Simulation summary

FeIr₃Ga₂ in P4/mmm; DFT (r2SCAN); net moment: 4.36 μB/formula unit
Lu₂YHfN₄ in P4/mmm; DFT (r2SCAN); total spin moment: 0.00 μB per formula unit